{"compound": "FeMn", "space_group": "R3̄m", "method": "LDA (VWN)", "remark": "not the ground state; doubtful: it includes the strain energy of another functional's geometry", "structural energy difference relative to the Pmma form [meV per atom]": 98.96}